Simulation summary

tetragonal TiV2N (P4/nmm) was studied in LDA, where its ΔEf equals -1.11 eV atom⁻¹. trigonal Ti3S4Se2 (P3m1) was studied in rev-vdW-DF2, where its ΔEf equals -1.21 eV atom⁻¹. LiNbO3-type zinc metagermanate (R3c) was studied in HSE06 (remark: doubtful: it includes the strain energy of another functional's geometry), where its ΔEf equals -1.61 eV atom⁻¹. Within r2SCAN+U, NpCl3 (P63/m) is found to have a ΔEf of -2.46 eV atom⁻¹. In experiments on it, the formation enthalpy is -904 kJ/mol (hexagonal, 298 K). hexagonal Sc2Mg3Al3 (P-6m2) was studied in r2SCAN, where its ΔEf equals -0.21 eV atom⁻¹. Within LDA, tetragonal yttrium dicarbide is found to have a ΔEf of -0.22 eV atom⁻¹. As measured, YC2 (I4/mmm) has a formation enthalpy of -105 kJ/mol (298 K, solid-state galvanic cell). Within r2SCAN, monoclinic Na2Li2ZrO4 (C2/m) is found to have a ΔEf of -2.50 eV atom⁻¹. Within vdW-DF-cx, hexagonal ordered Mg0.25Cd0.75B2 (P6/mmm) (remark: doubtful: it includes the strain energy of another functional's geometry) is found to have a ΔEf of 0.34 eV atom⁻¹. tetragonal magnesium titanium trioxide (P4mm) was studied in r2SCAN+rVV10, where its ΔEf equals -3.05 eV atom⁻¹. When MgTiO3 (geikielite, R-3) is measured, the formation enthalpy is -375.8 kcal/mol, or -3.259 eV/atom. rhombohedral CsPb2Po(CO3)F (R3m) was studied in HSEsol, where its ΔEf equals -1.43 eV atom⁻¹. tetragonal Ga4NbVP2O16 (I-4) was studied in r2SCAN, where its ΔEf equals -2.35 eV atom⁻¹. monoclinic SnGe2O6 (C2) was studied in r2SCAN, where its ΔEf equals -1.66 eV atom⁻¹. Within r2SCAN, tetragonal europium(III) vanadate (I4_1/amd) is found to have a ΔEf of -2.98 eV atom⁻¹. Within r2SCAN, tetragonal Ca2Pt7GaAs3 (I-4m2) is found to have a ΔEf of -0.77 eV atom⁻¹. half-Heusler LiCdP (F-43m) was studied in r2SCAN+D3, where its ΔEf equals -0.58 eV atom⁻¹. Within HSEsol, Li8HgSn11Br32 (C2/m) is found to have a ΔEf of -1.02 eV atom⁻¹.